According to r2SCAN+SOC, Ti<sub>4</sub>Si<sub>3</sub>Pd (P4/mmm) has a cell volume V of 116.2 Å³, a number of formula units Z of 1 and a volume per atom of 14.52 Å³.
At the PBEsol level, CsRbLi<sub>2</sub>S<sub>2</sub> (P4mm) shows a unit cell volume (6 atoms) of 145.6 Å³ and a volume per atom of 24.26 Å³.
According to PET-OMAD-S (machine-learned potential), Mg6ZnS2Se5 (R3m) has a unit-cell volume (hexagonal axes, 42 atoms) of 1030 Å³.
At the r2SCAN level, Ca<sub>3</sub>Mg<sub>4</sub> (I4/mmm) shows a cell volume V (Z = 2) of 423.1 Å³.
At the r2SCAN level, Ti4CoZn3 (P4/mmm) shows a unit cell volume of 116.8 Å³ and a number of atoms in the cell of 8.
At the r2SCAN level, MgZn<sub>4</sub>Se<sub>4</sub>Te (Imm2) shows a unit cell volume of 491.3 Å³ and a number of atoms in the cell of 20.
At the HISS level, LuAuPd<sub>4</sub> (F-43m) shows a unit cell volume (24 atoms) of 410.7 Å³.
According to PBE, ScInGa<sub>2</sub>Se<sub>6</sub> (P-3m1) has a unit cell volume of 256.9 Å³ and a number of atoms in the cell of 10.
At the r2SCAN level, Hf2TiGe2 (C2/m) shows a volume of the conventional unit cell (20 atoms) of 363.4 Å³ and a volume per atom of 18.17 Å³.
At the r2SCAN+rVV10 level, trigonal Se (P3221) shows a conventional cell volume of 80.49 Å³, a number of atoms in the cell of 3 and a volume per atom of 26.83 Å³.
According to PBEsol, PdPtPb<sub>8</sub> (C222) has a conventional cell volume of 538.7 Å³ and a number of formula units Z of 2.
According to r2SCAN, Na<sub>3</sub>TlF<sub>6</sub> (P2<sub>1</sub>/c) has a volume of the unit cell (20 atoms) of 277.2 Å³.